## LiCuO (space group I4/mmm, tetragonal)
r2SCANh results
magnetic moment per formula unit: 0.00 μB

## VSnO4 (space group Cmmm, orthorhombic)
PBEsol results
magnetic moment per formula unit: 1.00 μB

## Ca3Ga2P4 (space group C2/c, monoclinic)
HSE06 results
magnetic moment per formula unit: 0.00 μB

## rhombohedral bismuth(III) telluride
optB86b-vdW results
magnetic moment per formula unit: 0.00 μB

## KNpTiO5 (space group C2/c)
r2SCAN results
magnetic moment per formula unit: 2.0 μB

## SnGeO (space group Cmcm, orthorhombic)
r2SCAN+rVV10 results
magnetic moment per formula unit: 0.00 μB

## CaPbTe2 (space group I4_1/amd, tetragonal)
r2SCAN+rVV10 results
magnetic moment per formula unit: 0.00 μB

## Fe4SiO5(PO4)F (space group P2/m, monoclinic)
r2SCAN+U results
magnetic moment per formula unit: 0.00 μB